DFT results

Within SevenNet-0 (machine-learned potential), SrZrRu6Si4 (P6/mmm) is found to have a cell volume of 194.7 Å³, a number of atoms in the cell of 12 and a volume per atom of 16.23 Å³.
La3Tl5 (Cmcm) was studied in r2SCAN, where its cell volume equals 965.4 Å³ and its number of formula units Z equals 4.
rhombohedral RhNiSi4 (#166) was studied in r2SCAN, where its cell volume (hexagonal axes, Z = 3) equals 251.6 Å³.
orthorhombic CoSiPt4 (#65) was studied in TM, where its cell volume (Z = 2) equals 165.6 Å³ and its volume per atom equals 13.80 Å³.
Within PBE, monoclinic Au3Fe (#12) is found to have a cell volume of 133.6 Å³ and a number of formula units Z of 2.
Within r2SCAN, Ba2In2Sn5 (P4/mmm) is found to have a cell volume (9 atoms) of 280.3 Å³.
hexagonal Sn6CuTe2 (#189) was studied in SG4, where its cell volume (Z = 1) equals 231.7 Å³ and its volume per atom equals 25.75 Å³.
Within GFN1-xTB (tight binding), SnSi5 (P3m1) is found to have a cell volume of 140.4 Å³ and a number of formula units Z of 1.
Within r2SCAN, rhombohedral Y4CO2Se2 (#166) is found to have a cell volume (hexagonal axes, 27 atoms) of 503.0 Å³ and a volume per atom of 18.63 Å³.
triclinic In2AlGa3P6 (#1) was studied in r2SCAN, where its cell volume equals 263.9 Å³ and its number of atoms in the cell equals 12.
Within r2SCAN, orthorhombic ZrRhPdPt (#47) is found to have a cell volume (Z = 1) of 63.07 Å³.
Within PBE, tetragonal Nb9Fe2Co2Si (#140) is found to have a cell volume of 880.3 Å³, a number of atoms in the cell of 56 and a volume per atom of 15.72 Å³.
rhombohedral ScGaN2 (#166) was studied in PBEsol, where its cell volume (hexagonal axes) equals 124.0 Å³ and its number of formula units Z equals 3.
Within PBEsol, monoclinic Nb3W6Mo2 (#12) is found to have a cell volume of 352.5 Å³ and a number of atoms in the cell of 22.
Within r2SCAN, trigonal PtTi4Te8 (#164) is found to have a cell volume of 336.6 Å³ and a number of atoms in the cell of 13.
Within TM, perovskite KUO3 is found to have a cell volume (Z = 1) of 79.32 Å³ and a volume per atom of 15.86 Å³.
Within r²SCAN+U, tetragonal LaSmCr2O8 (#119) is found to have a cell volume of 345.6 Å³, a number of atoms in the cell of 24 and a volume per atom of 14.40 Å³.
Cs4Sb3Br3 (Cm) was studied in PET-OMAD-S (machine-learned potential), where its cell volume equals 893.6 Å³ and its number of formula units Z equals 2.
ZnSb2 (P43212) was studied in r²SCAN+rVV10, where its cell volume equals 322.0 Å³ and its number of formula units Z equals 4.
Li2Mg2Ga (Cmcm) was studied in r2SCAN, where its cell volume equals 363.6 Å³, its number of atoms in the cell equals 20 and its volume per atom equals 18.18 Å³.
monoclinic Ti3Pd2Ni2P4 (#6) was studied in PBEsol, where its cell volume (Z = 1) equals 153.3 Å³ and its volume per atom equals 13.94 Å³.
Within r2SCAN, orthorhombic V2ZnSn2 (#57) is found to have a cell volume of 360.8 Å³ and a number of formula units Z of 4.
Within r2SCAN, orthorhombic NaGaBr2Cl2 (#42) is found to have a cell volume of 752.2 Å³ and a number of atoms in the cell of 24.
Within r2SCAN, tetragonal MgCdZn2S4 (#121) is found to have a cell volume of 346.6 Å³ and a number of formula units Z of 2.
Y2WO6 (Ccce) was studied in PBEsol, where its cell volume equals 454.9 Å³ and its number of formula units Z equals 4.
rhombohedral YAlCO (#166) was studied in MACE-MPA-0 (machine-learned potential), where its cell volume (hexagonal axes, 24 atoms) equals 325.9 Å³.
Within r2SCAN, K4PbO4 (P-421c) is found to have a cell volume (18 atoms) of 354.4 Å³.
Within PET-OMAD-S (machine-learned potential), TiNbN2 (C2/m) is found to have a cell volume (24 atoms) of 238.3 Å³ and a volume per atom of 9.931 Å³.
tetragonal CrNi2 (#139) was studied in MACE-MPA-0 (machine-learned potential), where its cell volume equals 66.24 Å³ and its number of formula units Z equals 2.
Within PBE, cubic Sc2IrPt3Ga2 (#224) is found to have a cell volume of 259.2 Å³, a number of atoms in the cell of 16 and a volume per atom of 16.20 Å³.
Within HSE06, orthorhombic Zn3WN4 (#31) is found to have a cell volume of 196.6 Å³ and a number of formula units Z of 2.
monoclinic CsCdInTe3 (#15) was studied in vdW-DF2, where its cell volume equals 4339 Å³, its number of formula units Z equals 16 and its volume per atom equals 45.20 Å³.